Simulation summary

formula; space group; functional; result
Te2P2Se; R-3m, #166; MACE-MPA-0+D3(BJ) (machine-learned potential); "volume of the conventional unit cell (hexagonal axes) 348.3 Å³; number of formula units Z 3"
NaAgMoO4; Pnma, #62; r2SCAN; "conventional cell volume 407.7 Å³; number of formula units Z 4"
TiPdNiGa; F-43m; PBEsol; "cell volume V 217.1 Å³; number of atoms in the cell 16"
CoCuAl2; P-6m2, #187; PBE; "unit cell volume (Z = 1) 52.15 Å³; volume per atom 13.04 Å³"
PtV2S4Se2; C2/m, #12; r2SCAN+D3(BJ); "conventional cell volume 328.7 Å³; number of atoms in the cell 18"
InAl3As4; Pc, #7; PET-OMat-S+D3(BJ) (machine-learned potential); unit cell volume (16 atoms) 384.9 Å³
Hf3Sn; P63/mmc; r2SCAN+rVV10; "volume of the conventional unit cell 169.6 Å³; number of formula units Z 2; volume per atom 21.20 Å³"
Y2MnGa3; P6_3/mmc, #194; PBEsol; "unit cell volume 220.1 Å³; number of formula units Z 2; volume per atom 18.34 Å³"
Na2PdPt; Fm-3m; LDA; "cell volume V 258.9 Å³; number of formula units Z 4"
Mg2CdZnSe4; I-42m, #121; PET-OMAD-S+D3(BJ) (machine-learned potential); "volume of the unit cell 396.6 Å³; number of atoms in the cell 16"
NiRu; P4/mmm, #123; PBE; "volume of the unit cell 24.79 Å³; number of atoms in the cell 2"
LaNi4Si; Cmmm; r2SCAN; "conventional cell volume 169.4 Å³; number of atoms in the cell 12; volume per atom 14.12 Å³"